First-principles data

Calculations on ordered Zr₀.₅Ti₀.₅Fe₂ in No. 216 with r2SCAN yield an electric field gradient Vzz at Zr of 0.00 ×10²¹ V/m², an electric field gradient Vzz at Ti of 0.00 ×10²¹ V/m², an electric field gradient Vzz at Fe of -6.08 ×10²¹ V/m² and a (Vxx − Vyy)/Vzz at the Fe site of 0.00.
Calculations on MgPtAgIn in F-43m with r2SCAN yield a CIELAB lightness of 73, a color coordinate a* of 24, a colour coordinate b* of -3 and a C* value in CIELAB color space of 24.
With M11, we obtain for ordered Cs₀.₅K₀.₂₅Rb₀.₂₅Mg₀.₅Cd₀.₅Sb in No. 42 (under uniaxial strain of -1.2% in the [100] direction) a calculated band gap Eg of 4.76 eV.
Calculations on Be_Ni (14-fold site) in intermetallic Ti₃Ni₄ in No. 148 (1 out of 16) with r2SCAN yield a mean density of states in a window of roughly ±0.4 eV centred on EF of 0.773 states/eV per atom.
With r2SCAN, we obtain for LaAuOSe in No. 67 an rms atomic displacement of lanthanum per Cartesian direction at 0 K of 0.034 Å, an rms atomic displacement of gold per Cartesian direction at 0 K of 0.039 Å, an rms atomic displacement of oxygen per Cartesian direction at 0 K of 0.058 Å and an rms atomic displacement of selenium per Cartesian direction at 0 K of 0.044 Å.
Calculations on intermetallic Ca₅Pt in No. 12 with r2SCAN yield a cell volume per atom of 34.9 Å^3/atom.
Calculations on lead zirconium tin oxide (Pb₂ZrSnO₆) in No. 25 with HSE06 yield a unit-cell parameter a of 4.126 Å, a unit-cell parameter b of 5.805 Å, a lattice constant c of 5.903 Å, a crystallographic density Dx of 8.459 g cm⁻³, a mean NN distance of 2.098 Å and a minimum first-shell coordination distance d_min of Sn of 2.010 Å.
With r2SCAN+rVV10, we obtain for barium platinum sulfide (Ba₂PtS₃) in No. 71 an unscreened intraband plasma energy of 2.73 eV, a lowest unscreened intraband plasma energy over electric-field directions of 0.32 eV, a ħω of the lowest plasmon of 11.22 eV, an opaque-surface solar absorptance α_sol of 71 %, a visible transmittance T_vis at a film thickness of 10 nm of 78 % and a width of the energy range where the principal components of Re ε differ in sign of 0.93 eV.
Calculations on CaFe₃(CO₃)₄ in No. 146 with r2SCAN+U yield a heat of formation of -1.82 eV per atom.
With GAM, we obtain for potassium yttrium sulfide (KYS₂) in No. 166 ((11-20)-plane biaxial strain: +2%, cell clamped out of plane) an average high-frequency dielectric constant of 4.418 and a static refractive index n(0) averaged over directions of 2.102.
With mBJ, we obtain for B₄PAsSb₂ in No. 38 a hole effective mass (harmonic mean over directions) of 0.257 m_e.
Calculations on Zn4In in Cmcm with r2SCAN yield a real part ε1 of the complex permittivity for 633 nm light of -41 and an optical dielectric constant (imaginary part, 633 nm) of 27.
With r2SCAN, we obtain for IrP₂O₇ in No. 2 a total magnetic moment per atom of 0.00 Bohr magnetons per atom.
With HSE12s, we obtain for the (10-10) face of intermetallic WRu₅ in No. 189 (8.2 Å thick) a mean density of states in a window of roughly ±0.2 eV centred on EF of 0.936 states/eV per atom.
With DD-r2SCANH with spin-orbit coupling, we obtain for strontium tin sulfide (SrSn₃S₄) in No. 166 a calculated band gap Eg of 0.55 eV.
With r2SCAN, we obtain for YInTeO₆ in No. 149 a frequency of the most intense IR-active phonon of 498 1/cm, an integrated intensity of the strongest infrared absorption band of 1823 km/mol, a total IR intensity of 6671 km/mol and a max. polar LO freq. of 724 1/cm.